Calculated properties

When CdGa₇ (space group Fm3̄m) is calculated with r2SCAN, the volume of the unit cell (32 atoms) is 590.8 Å³.